DFT (r2SCAN) gives Hf2Ti4Ga3N3 (C2/c) a zz component of the Hf electric-field-gradient tensor in its principal axis system of 3.32 ×10²¹ V/m², an asymmetry parameter η of the Hf EFG tensor of 0.09, an absolute value of eQV_zz/h at the hafnium nucleus of 270 MHz and a highest ν_NQR(Hf) of 57.9 MHz.
DFT (r2SCAN) predicts that Ca4MgGa (C2/c) has a zz component of the Mg electric-field-gradient tensor in its principal axis system of -0.52 ×10²¹ V/m², an asymmetry parameter η of the Mg EFG tensor of 0.14, an absolute value of eQV_zz/h at the magnesium nucleus of 2.50 MHz, a highest ν_NQR(Mg) of 0.748 MHz, a zz component of the Ga electric-field-gradient tensor in its principal axis system of 9.09 ×10²¹ V/m² and an asymmetry parameter η of the Ga EFG tensor of 0.56.
DFT (r2SCAN) gives HgBeSe2 (P-4m2) a zz component of the Be electric-field-gradient tensor in its principal axis system of 0.184 ×10²¹ V/m², an asymmetry parameter η of the Be EFG tensor of 0.00, an absolute value of eQV_zz/h at the beryllium nucleus of 0.235 MHz, a highest ν_NQR(Be) of 0.118 MHz and a zz component of the Se electric-field-gradient tensor in its principal axis system of 5.26 ×10²¹ V/m².
DFT (r2SCAN) gives TaPt8Zn2 (C2/m) a zz component of the Ta electric-field-gradient tensor in its principal axis system of -4.71 ×10²¹ V/m², an asymmetry parameter η of the Ta EFG tensor of 0.88, an absolute value of eQV_zz/h at the tantalum nucleus of 361 MHz, a highest ν_NQR(Ta) of 70.9 MHz, a zz component of the Zn electric-field-gradient tensor in its principal axis system of -2.19 ×10²¹ V/m² and an asymmetry parameter η of the Zn EFG tensor of 0.45.
DFT (r2SCAN) gives Ti3RhSi3 (Cmcm) a zz component of the Rh electric-field-gradient tensor in its principal axis system of 4.00 ×10²¹ V/m² and an asymmetry parameter η of the Rh EFG tensor of 0.87.
DFT (r2SCAN) predicts that Y2Rh3IrSi4 (P-4m2) has a zz component of the Y electric-field-gradient tensor in its principal axis system of 2.56 ×10²¹ V/m² and an asymmetry parameter η of the Y EFG tensor of 0.23.
DFT (r2SCAN) gives UGeSe (I4/mmm) a zz component of the Ge electric-field-gradient tensor in its principal axis system of -23.7 ×10²¹ V/m², an asymmetry parameter η of the Ge EFG tensor of 0.55, an absolute value of eQV_zz/h at the germanium nucleus of 112 MHz, a highest ν_NQR(Ge) of 18.3 MHz, a zz component of the Se electric-field-gradient tensor in its principal axis system of -2.03 ×10²¹ V/m² and an asymmetry parameter η of the Se EFG tensor of 0.00.
DFT (r2SCAN) gives LaAg4Al2 (I4/mmm) a zz component of the Al electric-field-gradient tensor in its principal axis system of -0.18 ×10²¹ V/m², an asymmetry parameter η of the Al EFG tensor of 0.00, an absolute value of eQV_zz/h at the aluminum nucleus of 0.654 MHz and a highest ν_NQR(Al) of 0.196 MHz.
r2SCAN+U gives Rb3MnO3 (P21/c) a zz component of the Mn electric-field-gradient tensor in its principal axis system of 3.97 ×10²¹ V/m², an asymmetry parameter η of the Mn EFG tensor of 0.24, an absolute value of eQV_zz/h at the manganese nucleus of 31.7 MHz and a highest ν_NQR(Mn) of 9.39 MHz.
r2SCAN+rVV10 predicts that FrAuUSe3 (Cmcm) has a zz component of the Fr electric-field-gradient tensor in its principal axis system of 16.6 ×10²¹ V/m² and an asymmetry parameter η of the Fr EFG tensor of 0.45.
r2SCAN+U predicts that Cd2Co3O8 (P-1) has a zz component of the Cd electric-field-gradient tensor in its principal axis system of -6.27 ×10²¹ V/m² and an asymmetry parameter η of the Cd EFG tensor of 0.48.
DFT (r2SCAN) predicts that PtCrRhO6 (P-31c) has a zz component of the Cr electric-field-gradient tensor in its principal axis system of 3.79 ×10²¹ V/m², an asymmetry parameter η of the Cr EFG tensor of 0.00, an absolute value of eQV_zz/h at the chromium nucleus of 13.8 MHz, a highest ν_NQR(Cr) of 6.88 MHz, a zz component of the Rh electric-field-gradient tensor in its principal axis system of 6.31 ×10²¹ V/m² and an asymmetry parameter η of the Rh EFG tensor of 0.00.